Calculated properties

Within r²SCAN, Na2S2O3 (space group Cmc21) is found to have a volume of the unit cell (Z = 4) of 434.6 Å³.
Within r²SCAN, α-bismuth oxide is found to have a unit cell volume of 334.2 Å³ and a number of formula units Z of 4.
Within PET-MAD-S 1.6+D3(BJ) (machine-learned potential), RbRhS2 (space group R3m) is found to have a unit cell volume (hexagonal axes) of 249.8 Å³, a number of atoms in the cell of 12 and a volume per atom of 20.82 Å³.
Within r²SCAN, SrSiF (space group R-3m) is found to have a unit-cell volume (hexagonal axes) of 361.8 Å³ and a number of atoms in the cell of 18.
Within r²SCAN, Li2Ba3ZrSi2O8(SO4)2 (space group P-3) is found to have a conventional cell volume of 378.3 Å³ and a number of formula units Z of 1.
Within PET-OMat-S (machine-learned potential), Ru8Ni (space group I4/mmm) is found to have a unit cell volume (Z = 2) of 243.5 Å³.
Within r²SCAN, ScInSn2 (space group P4/mmm) is found to have a unit cell volume (4 atoms) of 95.12 Å³ and a volume per atom of 23.78 Å³.
Within r²SCAN, V2CrCu (space group P4/mmm) is found to have a cell volume V of 49.28 Å³, a number of formula units Z of 1 and a volume per atom of 12.32 Å³.
Within MACE-MPA-0 (machine-learned potential), Ta2AlW6Ti3 (space group Imm2) is found to have a unit cell volume of 392.7 Å³ and a number of formula units Z of 2.
Within r2SCAN+rVV10, KNaAgBi (space group P4/nmm) is found to have a unit cell volume of 213.7 Å³ and a number of atoms in the cell of 8.
Within PBEsol, NbWAl6 (space group Cmmm) is found to have a volume of the conventional unit cell (16 atoms) of 243.6 Å³.
InAl4GaN6 (space group P1) was studied in PBEsol, where its unit cell volume (Z = 1) equals 136.2 Å³.